DFT results

Y2CBr2 (P-3m1, #164) | r2SCAN+rVV10 | depth of the monolayer conduction band minimum below the vacuum level: 4.70 eV | monolayer thickness t (top to bottom atomic plane): 6.51 Å | layer strain upon isolation from the bulk: 0.0 % | stacking period per layer in the parent crystal: 9.73 Å | closest atomic contact between neighboring layers: 3.88 Å